{"compound": "triclinic C8H20Cu3N2O14P4", "space_group": "P-1", "method": "r2SCAN+rVV10", "constant-volume heat capacity at 50 K [J/(mol K)]": 87, "constant-volume heat capacity at 100 K [J/(mol K)]": 214, "constant-volume heat capacity at 200 K [J/(mol K)]": 408, "constant-volume heat capacity at 298 K [J/(mol K)]": 546, "constant-volume heat capacity at 600 K [J/(mol K)]": 842, "constant-volume heat capacity at 1000 K [J/(mol K)]": 1025}
{"compound": "β-niobium hemicarbide (Nb2C)", "space_group": "P-31m", "method": "r2SCAN", "constant-volume heat capacity at 50 K [J/(mol K)]": 8.4, "constant-volume heat capacity at 100 K [J/(mol K)]": 28.2, "constant-volume heat capacity at 200 K [J/(mol K)]": 48.6, "constant-volume heat capacity at 298 K [J/(mol K)]": 59.1, "constant-volume heat capacity at 600 K [J/(mol K)]": 69.9, "constant-volume heat capacity at 1000 K [J/(mol K)]": 72.9, "measured": "Nb2C (phase not stated): heat capacity 14.48 cal/(mol K) (298 K)"}
{"compound": "MnFe15", "space_group": "Pm-3m", "method": "r2SCAN", "constant-volume heat capacity at 50 K [J/(mol K)]": 48, "constant-volume heat capacity at 100 K [J/(mol K)]": 190, "constant-volume heat capacity at 200 K [J/(mol K)]": 323, "constant-volume heat capacity at 298 K [J/(mol K)]": 362, "constant-volume heat capacity at 600 K [J/(mol K)]": 389, "constant-volume heat capacity at 1000 K [J/(mol K)]": 395}
{"compound": "orthorhombic CaCuO2", "space_group": "Cmcm", "method": "r2SCAN", "constant-volume heat capacity at 50 K [J/(mol K)]": 11.2, "constant-volume heat capacity at 100 K [J/(mol K)]": 36.4, "constant-volume heat capacity at 200 K [J/(mol K)]": 67.6, "constant-volume heat capacity at 298 K [J/(mol K)]": 81.6, "constant-volume heat capacity at 600 K [J/(mol K)]": 94.4, "constant-volume heat capacity at 1000 K [J/(mol K)]": 97.6}
{"compound": "orthorhombic Cs2SiP2", "space_group": "Ibam", "method": "r2SCAN+rVV10", "constant-volume heat capacity at 50 K [J/(mol K)]": 51.0, "constant-volume heat capacity at 100 K [J/(mol K)]": 77.0, "constant-volume heat capacity at 200 K [J/(mol K)]": 102.5, "constant-volume heat capacity at 298 K [J/(mol K)]": 113.0, "constant-volume heat capacity at 600 K [J/(mol K)]": 121.5, "constant-volume heat capacity at 1000 K [J/(mol K)]": 123.5}
{"compound": "trigonal SrCaVF6", "space_group": "P-31c", "method": "r2SCAN+U", "constant-volume heat capacity at 50 K [J/(mol K)]": 43.2, "constant-volume heat capacity at 100 K [J/(mol K)]": 101.7, "constant-volume heat capacity at 200 K [J/(mol K)]": 170.1, "constant-volume heat capacity at 298 K [J/(mol K)]": 196.2, "constant-volume heat capacity at 600 K [J/(mol K)]": 216.9, "constant-volume heat capacity at 1000 K [J/(mol K)]": 221.4}
{"compound": "alunite (KAl3(SO4)2(OH)6)", "method": "r2SCAN", "constant-volume heat capacity at 50 K [J/(mol K)]": 34, "constant-volume heat capacity at 100 K [J/(mol K)]": 114, "constant-volume heat capacity at 200 K [J/(mol K)]": 260, "constant-volume heat capacity at 298 K [J/(mol K)]": 361, "constant-volume heat capacity at 600 K [J/(mol K)]": 504, "constant-volume heat capacity at 1000 K [J/(mol K)]": 567, "measured": "heat capacity 372.6 J/(mol K) (298.15 K)"}
{"compound": "trigonal BaInAlF6", "space_group": "P3m1", "method": "r2SCAN", "constant-volume heat capacity at 50 K [J/(mol K)]": 61.2, "constant-volume heat capacity at 100 K [J/(mol K)]": 109.8, "constant-volume heat capacity at 200 K [J/(mol K)]": 165.6, "constant-volume heat capacity at 298 K [J/(mol K)]": 191.7, "constant-volume heat capacity at 600 K [J/(mol K)]": 215.1, "constant-volume heat capacity at 1000 K [J/(mol K)]": 220.5}
{"compound": "monoclinic BaTiF5", "space_group": "C2/c", "method": "r2SCAN+U", "constant-volume heat capacity at 50 K [J/(mol K)]": 44.8, "constant-volume heat capacity at 100 K [J/(mol K)]": 88.9, "constant-volume heat capacity at 200 K [J/(mol K)]": 133.7, "constant-volume heat capacity at 298 K [J/(mol K)]": 151.9, "constant-volume heat capacity at 600 K [J/(mol K)]": 168.0, "constant-volume heat capacity at 1000 K [J/(mol K)]": 172.2}
{"compound": "ZrNb3O6", "space_group": "R-3", "method": "r2SCAN", "constant-volume heat capacity at 50 K [J/(mol K)]": 17, "constant-volume heat capacity at 100 K [J/(mol K)]": 66, "constant-volume heat capacity at 200 K [J/(mol K)]": 150, "constant-volume heat capacity at 298 K [J/(mol K)]": 192, "constant-volume heat capacity at 600 K [J/(mol K)]": 232, "constant-volume heat capacity at 1000 K [J/(mol K)]": 243}
{"compound": "monoclinic Y2NiPdO6", "space_group": "P2_1/c", "method": "r2SCAN+U", "constant-volume heat capacity at 50 K [J/(mol K)]": 24, "constant-volume heat capacity at 100 K [J/(mol K)]": 76, "constant-volume heat capacity at 200 K [J/(mol K)]": 154, "constant-volume heat capacity at 298 K [J/(mol K)]": 195, "constant-volume heat capacity at 600 K [J/(mol K)]": 233, "constant-volume heat capacity at 1000 K [J/(mol K)]": 243}
{"compound": "monoclinic TaF5 (tantalum(V) fluoride)", "space_group": "C2/m", "method": "r2SCAN+rVV10", "constant-volume heat capacity at 50 K [J/(mol K)]": 32.4, "constant-volume heat capacity at 100 K [J/(mol K)]": 67.8, "constant-volume heat capacity at 200 K [J/(mol K)]": 102.6, "constant-volume heat capacity at 298 K [J/(mol K)]": 120.6, "constant-volume heat capacity at 600 K [J/(mol K)]": 140.4, "constant-volume heat capacity at 1000 K [J/(mol K)]": 145.8, "measured": "heat capacity 130.46 J/(mol K) (298 K)"}
{"compound": "LaAuOTe", "space_group": "Cmme", "method": "r2SCAN", "constant-volume heat capacity at 50 K [J/(mol K)]": 42.8, "constant-volume heat capacity at 100 K [J/(mol K)]": 67.2, "constant-volume heat capacity at 200 K [J/(mol K)]": 86.4, "constant-volume heat capacity at 298 K [J/(mol K)]": 92.8, "constant-volume heat capacity at 600 K [J/(mol K)]": 98.0, "constant-volume heat capacity at 1000 K [J/(mol K)]": 99.2}
{"compound": "cubic RbSm3F10", "space_group": "Fm-3m", "method": "r2SCAN", "constant-volume heat capacity at 50 K [J/(mol K)]": 71, "constant-volume heat capacity at 100 K [J/(mol K)]": 168, "constant-volume heat capacity at 200 K [J/(mol K)]": 272, "constant-volume heat capacity at 298 K [J/(mol K)]": 308, "constant-volume heat capacity at 600 K [J/(mol K)]": 337, "constant-volume heat capacity at 1000 K [J/(mol K)]": 346}
{"compound": "triclinic Gd2Zn(SO4)2(TeO3)2", "space_group": "P-1", "method": "r2SCAN", "constant-volume heat capacity at 50 K [J/(mol K)]": 82, "constant-volume heat capacity at 100 K [J/(mol K)]": 185, "constant-volume heat capacity at 200 K [J/(mol K)]": 304, "constant-volume heat capacity at 298 K [J/(mol K)]": 374, "constant-volume heat capacity at 600 K [J/(mol K)]": 466, "constant-volume heat capacity at 1000 K [J/(mol K)]": 500}
{"compound": "LaIrGe", "space_group": "I41md", "method": "r2SCAN", "constant-volume heat capacity at 50 K [J/(mol K)]": 35.4, "constant-volume heat capacity at 100 K [J/(mol K)]": 57.3, "constant-volume heat capacity at 200 K [J/(mol K)]": 69.3, "constant-volume heat capacity at 298 K [J/(mol K)]": 72.3, "constant-volume heat capacity at 600 K [J/(mol K)]": 74.1, "constant-volume heat capacity at 1000 K [J/(mol K)]": 74.7}
{"compound": "monoclinic Ca(SCN)2 (calcium thiocyanate)", "space_group": "C2/c", "method": "r2SCAN", "constant-volume heat capacity at 50 K [J/(mol K)]": 33.6, "constant-volume heat capacity at 100 K [J/(mol K)]": 74.2, "constant-volume heat capacity at 200 K [J/(mol K)]": 110.6, "constant-volume heat capacity at 298 K [J/(mol K)]": 128.8, "constant-volume heat capacity at 600 K [J/(mol K)]": 151.2, "constant-volume heat capacity at 1000 K [J/(mol K)]": 162.4}
{"compound": "tetragonal AgMgAsO4", "space_group": "I-4", "method": "r2SCAN", "constant-volume heat capacity at 50 K [J/(mol K)]": 36.4, "constant-volume heat capacity at 100 K [J/(mol K)]": 66.5, "constant-volume heat capacity at 200 K [J/(mol K)]": 107.1, "constant-volume heat capacity at 298 K [J/(mol K)]": 130.9, "constant-volume heat capacity at 600 K [J/(mol K)]": 159.6, "constant-volume heat capacity at 1000 K [J/(mol K)]": 168.7}
{"compound": "orthorhombic Cs2Sn2O3", "space_group": "Pnma", "method": "r2SCAN+rVV10", "constant-volume heat capacity at 50 K [J/(mol K)]": 68.6, "constant-volume heat capacity at 100 K [J/(mol K)]": 103.6, "constant-volume heat capacity at 200 K [J/(mol K)]": 137.2, "constant-volume heat capacity at 298 K [J/(mol K)]": 153.3, "constant-volume heat capacity at 600 K [J/(mol K)]": 168.0, "constant-volume heat capacity at 1000 K [J/(mol K)]": 172.2}
{"compound": "monoclinic IrO(PO4)", "space_group": "C2/c", "method": "r2SCAN", "constant-volume heat capacity at 50 K [J/(mol K)]": 14.7, "constant-volume heat capacity at 100 K [J/(mol K)]": 41.3, "constant-volume heat capacity at 200 K [J/(mol K)]": 85.4, "constant-volume heat capacity at 298 K [J/(mol K)]": 114.1, "constant-volume heat capacity at 600 K [J/(mol K)]": 151.9, "constant-volume heat capacity at 1000 K [J/(mol K)]": 165.9}
{"compound": "Mo3Pd2N", "space_group": "P4132", "method": "r2SCAN", "constant-volume heat capacity at 50 K [J/(mol K)]": 27.0, "constant-volume heat capacity at 100 K [J/(mol K)]": 76.2, "constant-volume heat capacity at 200 K [J/(mol K)]": 117.6, "constant-volume heat capacity at 298 K [J/(mol K)]": 132.6, "constant-volume heat capacity at 600 K [J/(mol K)]": 144.6, "constant-volume heat capacity at 1000 K [J/(mol K)]": 147.6}
{"compound": "rhombohedral Ca3Lu4O9", "space_group": "R3", "method": "r2SCAN", "constant-volume heat capacity at 50 K [J/(mol K)]": 61, "constant-volume heat capacity at 100 K [J/(mol K)]": 155, "constant-volume heat capacity at 200 K [J/(mol K)]": 275, "constant-volume heat capacity at 298 K [J/(mol K)]": 330, "constant-volume heat capacity at 600 K [J/(mol K)]": 379, "constant-volume heat capacity at 1000 K [J/(mol K)]": 392}
{"compound": "orthorhombic InCl2 (indium dichloride)", "space_group": "Pnna", "method": "r2SCAN+rVV10", "constant-volume heat capacity at 50 K [J/(mol K)]": 40.8, "constant-volume heat capacity at 100 K [J/(mol K)]": 56.1, "constant-volume heat capacity at 200 K [J/(mol K)]": 67.5, "constant-volume heat capacity at 298 K [J/(mol K)]": 71.1, "constant-volume heat capacity at 600 K [J/(mol K)]": 73.8, "constant-volume heat capacity at 1000 K [J/(mol K)]": 74.4}
{"compound": "tetragonal AgMg2AlS4", "space_group": "I-42m", "method": "r2SCAN", "constant-volume heat capacity at 50 K [J/(mol K)]": 44.8, "constant-volume heat capacity at 100 K [J/(mol K)]": 92.8, "constant-volume heat capacity at 200 K [J/(mol K)]": 152.0, "constant-volume heat capacity at 298 K [J/(mol K)]": 174.4, "constant-volume heat capacity at 600 K [J/(mol K)]": 192.8, "constant-volume heat capacity at 1000 K [J/(mol K)]": 196.8}
{"compound": "Cs2Se", "space_group": "Pnma", "method": "r2SCAN+rVV10", "constant-volume heat capacity at 50 K [J/(mol K)]": 55.2, "constant-volume heat capacity at 100 K [J/(mol K)]": 68.7, "constant-volume heat capacity at 200 K [J/(mol K)]": 73.2, "constant-volume heat capacity at 298 K [J/(mol K)]": 74.1, "constant-volume heat capacity at 600 K [J/(mol K)]": 74.7, "constant-volume heat capacity at 1000 K [J/(mol K)]": 74.7, "measured": "Cs2Se (phase not stated): heat capacity 76 J/(mol K) (powder, 298.15 K, from fit to data measured from 310 K, differential scanning calorimetry)"}
{"compound": "orthorhombic Ba2OTe", "space_group": "Cmcm", "method": "r2SCAN+rVV10", "constant-volume heat capacity at 50 K [J/(mol K)]": 49.2, "constant-volume heat capacity at 100 K [J/(mol K)]": 73.6, "constant-volume heat capacity at 200 K [J/(mol K)]": 90.0, "constant-volume heat capacity at 298 K [J/(mol K)]": 95.2, "constant-volume heat capacity at 600 K [J/(mol K)]": 98.4, "constant-volume heat capacity at 1000 K [J/(mol K)]": 99.2}
{"compound": "rhombohedral CsCa(NO2)3", "space_group": "R3", "method": "r2SCAN", "constant-volume heat capacity at 50 K [J/(mol K)]": 69, "constant-volume heat capacity at 100 K [J/(mol K)]": 130, "constant-volume heat capacity at 200 K [J/(mol K)]": 176, "constant-volume heat capacity at 298 K [J/(mol K)]": 198, "constant-volume heat capacity at 600 K [J/(mol K)]": 236, "constant-volume heat capacity at 1000 K [J/(mol K)]": 257}
{"compound": "tetragonal BaSe3 (barium triselenide)", "space_group": "P-42_1m", "method": "r2SCAN+rVV10", "constant-volume heat capacity at 50 K [J/(mol K)]": 49.2, "constant-volume heat capacity at 100 K [J/(mol K)]": 77.6, "constant-volume heat capacity at 200 K [J/(mol K)]": 92.8, "constant-volume heat capacity at 298 K [J/(mol K)]": 96.4, "constant-volume heat capacity at 600 K [J/(mol K)]": 98.8, "constant-volume heat capacity at 1000 K [J/(mol K)]": 99.6}
{"compound": "monoclinic C8H6Br2Cl2CuN4", "space_group": "P2_1/c", "method": "r2SCAN+rVV10", "constant-volume heat capacity at 50 K [J/(mol K)]": 90, "constant-volume heat capacity at 100 K [J/(mol K)]": 152, "constant-volume heat capacity at 200 K [J/(mol K)]": 221, "constant-volume heat capacity at 298 K [J/(mol K)]": 276, "constant-volume heat capacity at 600 K [J/(mol K)]": 402, "constant-volume heat capacity at 1000 K [J/(mol K)]": 478}
{"compound": "trigonal SrMg2Sb2", "space_group": "P-3m1", "method": "r2SCAN+rVV10", "constant-volume heat capacity at 50 K [J/(mol K)]": 45.0, "constant-volume heat capacity at 100 K [J/(mol K)]": 85.5, "constant-volume heat capacity at 200 K [J/(mol K)]": 111.5, "constant-volume heat capacity at 298 K [J/(mol K)]": 118.5, "constant-volume heat capacity at 600 K [J/(mol K)]": 123.0, "constant-volume heat capacity at 1000 K [J/(mol K)]": 124.0}
{"compound": "monoclinic V3OF5", "space_group": "C2/m", "method": "r2SCAN+U", "constant-volume heat capacity at 50 K [J/(mol K)]": 22.5, "constant-volume heat capacity at 100 K [J/(mol K)]": 75.6, "constant-volume heat capacity at 200 K [J/(mol K)]": 151.2, "constant-volume heat capacity at 298 K [J/(mol K)]": 184.5, "constant-volume heat capacity at 600 K [J/(mol K)]": 213.3, "constant-volume heat capacity at 1000 K [J/(mol K)]": 220.5}
{"compound": "tetragonal NaSbCl2F4", "space_group": "P4_2/m", "method": "r2SCAN", "constant-volume heat capacity at 50 K [J/(mol K)]": 56.8, "constant-volume heat capacity at 100 K [J/(mol K)]": 101.6, "constant-volume heat capacity at 200 K [J/(mol K)]": 150.4, "constant-volume heat capacity at 298 K [J/(mol K)]": 172.0, "constant-volume heat capacity at 600 K [J/(mol K)]": 191.2, "constant-volume heat capacity at 1000 K [J/(mol K)]": 196.8}